Compound  Symmetry  Theory  Volume per atom [A^3/atom]
Ag₄In  #87  SG4  17.5